Simulation summary

Compound	Space group	System	Functional	Remark	Result
NiCuAl2	P4/mmm	-	DFT-PBEsol	-	lowest optical-branch frequency at the BZ center (negative for an imaginary mode) 152.1 1/cm; phonon-limited basal-plane resistivity at room temperature 5.779 uOhm cm; phonon-limited electrical resistivity ρ_c at room temperature 6.391 uOhm cm; λ_ep 0.236; 300 K electron mean free path 22.09 nm
WTiC	P3m1	-	DFT (r2SCAN)	-	lowest optical-branch frequency at the BZ center (negative for an imaginary mode) 179.5 1/cm
PtZrGe	F-43m	uniaxially strained by -3% along [110], zero transverse strain	DFT-PBEsol	-	lowest optical-branch frequency at the BZ center (negative for an imaginary mode) 182.3 1/cm
Hg2MgS3	I-4m2	-	PET-OMAD-S (machine-learned potential)	-	lowest optical-branch frequency at the BZ center (negative for an imaginary mode) 24.88 1/cm; κ_l,avg (300 K) 1.276 W/m-K; κ_ph(300 K) perpendicular to the c axis 1.543 W/m-K; mean phonon thermal conductivity κ_ph at room temperature, excluding phonon-isotope scattering 1.289 W/m-K
ordered Hg0.5Zn0.5Se	P3m1	-	DFT-PBEsol	-	lowest optical-branch frequency at the BZ center (negative for an imaginary mode) 28.98 1/cm
antiperovskite Ca3NSb	-	(111)-plane biaxial strain: -1%	DFT-PBEsol	-	lowest optical-branch frequency at the BZ center (negative for an imaginary mode) 104.8 1/cm; κ_l,avg (300 K) 6.589 W/m-K; κ_ph(300 K) perpendicular to the c axis 6.708 W/m-K; κ_L,c(300 K) 6.350 W/m-K; mean phonon thermal conductivity κ_ph at room temperature, excluding phonon-isotope scattering 6.711 W/m-K
CrMo2Hf3N6	P3m1	-	SevenNet-l3i5 (machine-learned potential)	not the ground state	lowest optical-branch frequency at the BZ center (negative for an imaginary mode) 42.39 1/cm
D022 TaAl3	I4/mmm	-3.6% biaxial strain in the (110) plane, other dimensions held	EAM (force field)	-	lowest optical-branch frequency at the BZ center (negative for an imaginary mode) 120.6 1/cm
Mg3Sb2	P-3m1	-1.5% uniaxial strain parallel to [11-20]	DFT (r2SCAN)	-	lowest optical-branch frequency at the BZ center (negative for an imaginary mode) 77.04 1/cm
AlMo3	Pm-3m	-	DFT-PBEsol	-	lowest optical-branch frequency at the BZ center (negative for an imaginary mode) 152.6 1/cm
Al2TaW	P4/mmm	in the TiTaAl2 lattice	DFT-PBE	-	lowest optical-branch frequency at the BZ center (negative for an imaginary mode) 73.86 1/cm
AgZr2	I4/mmm	-	EAM (force field)	doubtful: it relaxed to a cell whose proportions differ from the given one's by over 8%	lowest optical-branch frequency at the BZ center (negative for an imaginary mode) 143.0 1/cm
Al3PAs2	I-4m2	-	DFT-PBE	-	lowest optical-branch frequency at the BZ center (negative for an imaginary mode) 93.72 1/cm
ordered Ta0.5Nb0.5P	R-3m	-	PET-OMAD-S (machine-learned potential)	-	lowest optical-branch frequency at the BZ center (negative for an imaginary mode) -180.0 1/cm
Ga2AlP2N	I-4m2	-	DFT-PBEsol	-	lowest optical-branch frequency at the BZ center (negative for an imaginary mode) 108.6 1/cm
HfV3CN3	P4mm	-	DFT-PBEsol	-	lowest optical-branch frequency at the BZ center (negative for an imaginary mode) 96.22 1/cm
LiI	Fm-3m	+1% uniaxial strain along [001]	MACE-MPA-0 (machine-learned potential)	-	lowest optical-branch frequency at the BZ center (negative for an imaginary mode) 52.75 1/cm
BiTlSe2	I4/mcm	-	PET-OMAD-S (machine-learned potential)	-	lowest optical-branch frequency at the BZ center (negative for an imaginary mode) 19.92 1/cm
Ca3NAs	Pm-3m	-	PBE+D3	-	lowest optical-branch frequency at the BZ center (negative for an imaginary mode) 91.02 1/cm
full-Heusler SnNi2Ti	-	at 4 GPa	PET-OMAD-S (machine-learned potential)	-	lowest optical-branch frequency at the BZ center (negative for an imaginary mode) 128.8 1/cm
AlB2-type ScB2	P6/mmm	+1.6% biaxial strain in the (10-10) plane	DFT-PBEsol	-	lowest optical-branch frequency at the BZ center (negative for an imaginary mode) 404.3 1/cm; λ_ep 0.316; 300 K electron mean free path 12.52 nm
delafossite InAgO2	R-3m	(0001)-plane biaxial strain: +1.2%	DFT-PBEsol	-	lowest optical-branch frequency at the BZ center (negative for an imaginary mode) 85.22 1/cm; κ_l,avg (300 K) 17.80 W/m-K; κ_ph(300 K) perpendicular to the c axis 15.30 W/m-K; κ_L,c(300 K) 22.80 W/m-K; mean phonon thermal conductivity κ_ph at room temperature, excluding phonon-isotope scattering 17.88 W/m-K
AlB2-type TaB2	P6/mmm	+3.6% shear, axes [1-100] and [0001]	DFT (r2SCAN)	-	lowest optical-branch frequency at the BZ center (negative for an imaginary mode) 392.8 1/cm; λ_ep 1.197; 300 K electron mean free path 5.313 nm
TaHfN2	P-6m2	-	DFT (r2SCAN)	-	lowest optical-branch frequency at the BZ center (negative for an imaginary mode) 111.9 1/cm; phonon-limited basal-plane resistivity at room temperature 41.39 uOhm cm; phonon-limited electrical resistivity ρ_c at room temperature 18.07 uOhm cm; λ_ep 0.552; 300 K electron mean free path 5.277 nm